Calculated properties

AsH in P2₁/m, No. 11 / rev-vdW-DF2 / cell volume V: 68.01 Å³ / number of formula units Z: 2
HgZnBr4 in I-4 / r²SCAN+rVV10 / cell volume V: 368.6 Å³ / number of formula units Z: 2 / volume per atom: 30.72 Å³
La₂Pt₃Ge₅ in Ibam, No. 72 / r2SCAN / unit cell volume (Z = 4): 784.8 Å³ / volume per atom: 19.62 Å³
omega-phase hafnium metal / PET-OMat-S (machine-learned potential) / unit cell volume (3 atoms): 66.77 Å³
YAlN2 in P4/nmm / PBEsol / cell volume V (8 atoms): 94.52 Å³ / volume per atom: 11.82 Å³
zinc blende aluminum monophosphide / SCAN / volume of the conventional unit cell: 163.4 Å³ / number of atoms in the cell: 8 / volume per atom: 20.42 Å³
Hf₃Nb₂C₄ in C2/m, No. 12 / PBEsol / volume of the conventional unit cell: 233.2 Å³ / number of atoms in the cell: 18 / volume per atom: 12.95 Å³
InBNP in P-6m2, No. 187 / r²SCAN+rVV10 (remark: doubtful: it relaxed to a cell whose proportions differ from the given one's by over 8%) / volume of the conventional unit cell: 72.54 Å³ / number of atoms in the cell: 4